Simulation summary

[r2SCAN+U] Sr2MnO3F (P4/nmm): formation energy = -3.0 eV/atom
[r2SCAN+rVV10 and r2SCAN] YBiSe3 (No. 160): largest shear thickness coupling k2 = 4.1 %, largest clamped film e31f = 0.67 C/m², largest harvesting figure = 1.4 GPa
[r2SCAN with HSE06 band edges] Sr2NbN3 (No. 15), vanadium dopant on a Nb site (remark: further charges may be stable): emission width at 300 K (hole capture at charge -1) = 0.43 eV
[DFT-r2SCAN] Ba2Pd2Au (No. 71): field gradient Vzz (Ba) = 7.28 ×10²¹ V/m², field gradient's asymmetry (Ba) = 0.73, quadrupole coupling size (Ba) = 41.6 MHz, highest NQR line (Ba) = 22.5 MHz, field gradient Vzz (Pd) = 14.7 ×10²¹ V/m², field gradient's asymmetry (Pd) = 0.46